Calculated properties

[a fit to the RPA's screening (on r2SCAN's bands)] tetragonal NbVO₅ (space group #129): inverse range of the dielectric screening = 1.32 Å⁻¹
[a fit to the RPA's screening (on r2SCAN's bands)] monoclinic SrO₂ (space group #5): inverse range of the dielectric screening = 1.34 Å⁻¹
[a fit to the RPA's screening (on r2SCAN's bands)] Al2SnO5 (space group Cmcm): inverse range of the dielectric screening = 1.42 Å⁻¹
[a fit to the RPA's screening (on r2SCAN's bands)] rhombohedral LiPbZrVO₆ (space group #146): inverse range of the dielectric screening = 1.37 Å⁻¹
[a fit to the RPA's screening (on r2SCAN's bands)] kesterite-type Cu₂MgSnSe₄: inverse range of the dielectric screening = 1.17 Å⁻¹
[a fit to the RPA's screening (on r2SCAN's bands)] tetragonal MgZnS₂ (space group #115): inverse range of the dielectric screening = 1.24 Å⁻¹
[a fit to the RPA's screening (on r2SCAN's bands)] alpha-Li₃BN₂: inverse range of the dielectric screening = 1.30 Å⁻¹
[a fit to the RPA's screening (on r2SCAN's bands)] orthorhombic SiC (space group #58): inverse range of the dielectric screening = 1.42 Å⁻¹
[a fit to the RPA's screening (on r2SCAN's bands)] rhombohedral BiCdO₃ (space group #146): inverse range of the dielectric screening = 1.36 Å⁻¹
[a fit to the RPA's screening (on r2SCAN's bands)] cubic Cd₄SeS₃ (space group #215): inverse range of the dielectric screening = 1.21 Å⁻¹
[a fit to the RPA's screening (on r2SCAN's bands)] CaFe2O4-type SrY₂O₄: inverse range of the dielectric screening = 1.42 Å⁻¹
[a fit to the RPA's screening (on r2SCAN's bands)] monoclinic LiCaCuSiS₄ (space group #14): inverse range of the dielectric screening = 1.25 Å⁻¹